Simulation summary

r²SCAN+rVV10 with HSE06 band edges predicts that Cr2AlC (10-10)/cubic GaN (110) (remark: this method failed a lab check: a barrier's change between two metals on one substrate) has an Ec − EF at the interface of 0.69 eV and an EF − Ev at the interface of 2.32 eV.
SCAN+rVV10 predicts that GeSbS3 [R3m] has a near-Fermi-level density of states (DOS, window half-width ≈ 0.2 eV) of 0.562 states/eV per atom.
r²SCAN+U+rVV10 shifted to the HSE06 gap gives SnMn2Cl6 [P-31m] an index of refraction at 589 nm for light polarized perpendicular to the c-axis of 2.06 and a real part of the refractive index for E ∥ c at 589 nm of 2.07.
PBEsol gives ordered Cs0.25Rb0.75Cl2 [Cm] a wavenumber of the lowest-lying optical phonon at the Brillouin zone centre (negative if imaginary) of 21.91 cm⁻¹, an average electronic part of the relative permittivity of 3.188 and a n∞ (orientational average) of 1.786.
r²SCAN with HSE06 band edges predicts that the point defect B(N) in BN [F-43m] (Δμ at the growth limit of lowest defect ΔHf) has a defect formation enthalpy with the Fermi energy at midgap of 5.13 eV.
r²SCAN+rVV10 gives MgK2Br3F [Immm] an energy separation between the two highest valence bands of 0.05 eV.
r²SCAN+rVV10 with HSE06 band edges gives F on Te's site in wurtzite MgTe [P63mc] (in the growth that favours it most) (remark: further charges may be stable) a defect formation enthalpy with the Fermi energy at midgap of 1.45 eV.
PET-OMat-S (machine-learned potential) gives ordered CdGeAs0.5P1.5 [C2] (-2% [100] uniaxial strain) (remark: without LO-TO splitting) a top zone-centre optical mode of 364 cm⁻¹.
r2SCAN gives Sc2PdO4 [P4/ncc] a net magnetic moment μ of 0.00 μB/atom.
r²SCAN + spin-orbit coupling predicts that ScCuBi2S5 [Cmc21] (remark: The undoped crystal's own electrons and holes change the coefficient by 10 μV/K or more up to 10¹⁸ per cm³ at 600 K and up to 10¹⁹ at 900 K, and the second set's often at heavier doping and lower temperature too. Those values, of which some even have their sign reversed, hang on the gap, and on giving electrons and holes the same relaxation time. r2SCAN usually makes a gap too narrow) has an intrinsic carrier conc. (T = 600 K) of 9.1e+16 per cm³ and an intrinsic carrier conc. (T = 900 K) of 2.3e+18 per cm³.
r2SCAN predicts that the (310) surface of V8Mn [I4/mmm] (ending in half a plane of V2Mn over 3 V) has an isotropic part of the surface stress tensor (positive for tension) of 0.7 N/m.
r2SCAN gives LaPtAuIn [F-43m] a real part of the dielectric function at 633 nm of -9.2 and an ε″(633 nm) of 6.6.